Simulation summary

Calculations on Cu2ZnO4 [P3m1, #156] with r2SCAN yield an E_hull of 57 meV per atom, a cohesive energy per atom of 3.82 eV per atom, an electronic DOS g(EF) of 0.35 per eV per atom, a bare Sommerfeld coefficient of 5.81 mJ/(mol K²) and a theoretical density of 6.01 g/cm3.
Calculations on YMg6Cu6 [Immm, #71] with r2SCAN yield an E_hull of 53 meV per atom, a cohesive energy per atom of 3.00 eV per atom, an electronic DOS g(EF) of 0.43 per eV per atom, a bare Sommerfeld coefficient of 13.1 mJ/(mol K²) and a theoretical density of 4.77 g/cm3.
Calculations on RuRhPt2 [Cm] with r2SCAN yield an E_hull of 28 meV per atom, a cohesive energy per atom of 5.78 eV per atom, an electronic DOS g(EF) of 1.03 per eV per atom, a bare Sommerfeld coefficient of 9.72 mJ/(mol K²), a theoretical density of 17.1 g/cm3 and a formation energy per atom including spin-orbit coupling of -0.009 eV per atom.
Calculations on Ba3Ge2Sb2 [Immm] with r2SCAN+rVV10 yield an E_hull of 137 meV per atom, a cohesive energy per atom of 3.76 eV per atom, an electronic DOS g(EF) of 0.44 per eV per atom, a bare Sommerfeld coefficient of 7.28 mJ/(mol K²), a theoretical density of 5.43 g/cm3 and a formation energy per atom including spin-orbit coupling of -0.850 eV per atom.
Calculations on SrCoRhSi2 [I-4m2, #119] with r2SCAN yield an E_hull of 23 meV per atom, a cohesive energy per atom of 4.96 eV per atom, an electronic DOS g(EF) of 0.30 per eV per atom, a bare Sommerfeld coefficient of 3.50 mJ/(mol K²) and a theoretical density of 5.87 g/cm3.
Calculations on Fe7Ir [P4/mmm, #123] with r2SCAN yield an E_hull of 0.0 meV per atom, a cohesive energy per atom of 5.06 eV per atom, an electronic DOS g(EF) of 0.63 per eV per atom, a bare Sommerfeld coefficient of 12.00 mJ/(mol K²), a theoretical density of 9.91 g/cm3 and a formation energy per atom including spin-orbit coupling of -0.092 eV per atom.
Calculations on Ta2Nb5Co6 [R-3m] with r2SCAN yield an E_hull of 48 meV per atom, a cohesive energy per atom of 5.98 eV per atom, an electronic DOS g(EF) of 0.90 per eV per atom, a bare Sommerfeld coefficient of 27.7 mJ/(mol K²), a theoretical density of 10.51 g/cm3 and a formation energy per atom including spin-orbit coupling of -0.100 eV per atom.
Calculations on Cu2Ag7 [I4/mmm] with r2SCAN yield an E_hull of 57 meV per atom, a cohesive energy per atom of 3.04 eV per atom, an electronic DOS g(EF) of 0.26 per eV per atom, a bare Sommerfeld coefficient of 5.58 mJ/(mol K²) and a theoretical density of 10.19 g/cm3.
With r2SCAN, we obtain for Ca3Zn2Si3 [Cmcm, #63] an E_hull of 69 meV per atom, a cohesive energy per atom of 3.38 eV per atom, an electronic DOS g(EF) of 0.32 per eV per atom, a bare Sommerfeld coefficient of 6.08 mJ/(mol K²) and a theoretical density of 3.19 g/cm3.
Calculations on LaAm4N5 [I4/m, #87] with r2SCAN yield an E_hull of 23 meV per atom, a cohesive energy per atom of 5.02 eV per atom, an electronic DOS g(EF) of 0.74 per eV per atom, a bare Sommerfeld coefficient of 17.4 mJ/(mol K²), a theoretical density of 12.11 g/cm3 and a formation energy per atom including spin-orbit coupling of -1.412 eV per atom.
Calculations on Zr2CoNi6 [C2/m, #12] with r2SCAN yield an E_hull of 35 meV per atom, a cohesive energy per atom of 5.25 eV per atom, an electronic DOS g(EF) of 0.82 per eV per atom, a bare Sommerfeld coefficient of 17.37 mJ/(mol K²) and a theoretical density of 8.62 g/cm3.
Calculations on CaLaAg4 [F-43m, #216] with r2SCAN yield an E_hull of 76 meV per atom, a cohesive energy per atom of 3.13 eV per atom, an electronic DOS g(EF) of 0.59 per eV per atom, a bare Sommerfeld coefficient of 8.28 mJ/(mol K²) and a theoretical density of 7.43 g/cm3.
With r2SCAN, we obtain for Er2Cr2C3 [C2/m, #12] an E_hull of 0.0 meV per atom, an electronic DOS g(EF) of 0.37 per eV per atom, a bare Sommerfeld coefficient of 6.09 mJ/(mol K²), a theoretical density of 8.59 g/cm3 and a total magnetization excluding 4f moments of 0.00 μB per formula unit.
Calculations on MgTiPt14 [P4/mmm] with r2SCAN yield an E_hull of 40 meV per atom, a cohesive energy per atom of 5.77 eV per atom, an electronic DOS g(EF) of 1.05 per eV per atom, a bare Sommerfeld coefficient of 39.8 mJ/(mol K²), a theoretical density of 19.15 g/cm3 and a formation energy per atom including spin-orbit coupling of -0.388 eV per atom.
With r2SCAN, we obtain for Sc4SbS2 [Cmcm] an E_hull of 16 meV per atom, a cohesive energy per atom of 5.09 eV per atom, an electronic DOS g(EF) of 0.37 per eV per atom, a bare Sommerfeld coefficient of 6.16 mJ/(mol K²), a theoretical density of 4.25 g/cm3 and a formation energy per atom including spin-orbit coupling of -1.583 eV per atom.
With r2SCAN, we obtain for TaNi6Zn [P-6m2, #187] an E_hull of 73 meV per atom, a cohesive energy per atom of 4.86 eV per atom, an electronic DOS g(EF) of 0.41 per eV per atom, a bare Sommerfeld coefficient of 7.84 mJ/(mol K²), a theoretical density of 10.79 g/cm3 and a formation energy per atom including spin-orbit coupling of -0.199 eV per atom.